compound	symmetry	case	theory	lowest zone-center optical phonon frequency (negative if imaginary) [cm⁻¹]
ZnIn₄N₄S	R3m	+2% biaxial strain in the (0001) plane	PET-OMAD-S (machine-learned potential)	43.28
V₈CrRe	C2/m	-	PBEsol	149.2